First-principles data

[DFT-PBEsol] Zr6Ni2LiCu3Al6 (space group P-6): volume of the conventional unit cell = 290.3 Å³, number of formula units Z = 1
[r2SCAN+rVV10] TiCrN2 (space group C2/m): volume of the conventional unit cell (8 atoms) = 72.94 Å³
[DFT-r2SCAN] LiTaO3 (space group C2/m): volume of the conventional unit cell = 479.3 Å³, number of atoms in the cell = 40
[DFT-PBE] NiAs-type BeTe: volume of the conventional unit cell (Z = 2) = 77.09 Å³, volume per atom = 19.27 Å³